Computed values

Compound; Symmetry; Functional; Result
Sn₂TiTaO₆; Pmm2; SevenNet-l3i5 (machine-learned potential); unit-cell volume (Z = 1) 133.2 Å³
MnFe₃Co; I4mm; PBEsol; "unit-cell volume 109.2 Å³; number of formula units Z 2; volume per atom 10.92 Å³"
W2Mo2Co; Cm; EAM (force field); "unit-cell volume 152.6 Å³; number of atoms in the cell 10; volume per atom 15.26 Å³"
Sr₃BiO₆; R3̄; r2SCAN; unit-cell volume (hexagonal axes, 30 atoms) 493.8 Å³
Dy₄Ni₃Ge; Pmm2; r2SCAN+rVV10; "unit-cell volume 161.5 Å³; number of formula units Z 1"
CdZn4S5; P3m1; Stillinger-Weber (force field); "unit-cell volume 414.5 Å³; number of atoms in the cell 20"
V-phase Ti₄Ni₄Si₇; -; r2SCAN; "unit-cell volume 767.4 Å³; number of formula units Z 4"
Cd₃Hg₂Se₃Te₂; Cm; Stillinger-Weber (force field); unit-cell volume (20 atoms) 602.4 Å³
CdZn₃O₄; P4̄m2; vdW-DF2; "unit-cell volume 113.1 Å³; number of formula units Z 1"
MnZn₅; Cmmm; r2SCAN; "unit-cell volume (12 atoms) 167.4 Å³; volume per atom 13.95 Å³"
BaFe₂Se₄; P6₃22; PBEsol; "unit-cell volume 397.1 Å³; number of atoms in the cell 14; volume per atom 28.36 Å³"
r-boron monosulfide; -; r2SCAN; "unit-cell volume (hexagonal axes, Z = 6) 173.8 Å³; volume per atom 14.48 Å³"